Calculations on rhombohedral lithium silver lead fluoride (LiAgPb2F6) (space group R-3) with r2SCAN yield a hull distance of 30 meV/atom, a cohesive energy (E_coh) of 3.91 eV/atom, a ρ of 7.28 g/cm3 and a spin-orbit-corrected formation energy per atom of -2.299 eV/atom.

With r²SCAN+U, we obtain for Co3O2F4 (space group P21/c) a hull distance of 76 meV/atom and a ρ of 4.86 g/cm3.

With r²SCAN+rVV10, we obtain for rhombohedral potassium silver arsenide (K3Ag3As2) (space group R-3m) a hull distance of 0.0 meV/atom, a cohesive energy (E_coh) of 2.72 eV/atom and a ρ of 4.57 g/cm3.

Calculations on monoclinic Zr(Se2O5)(SeO4) (space group Cc) with r2SCAN yield a hull distance of 39 meV/atom, a cohesive energy (E_coh) of 4.35 eV/atom and a ρ of 3.80 g/cm3.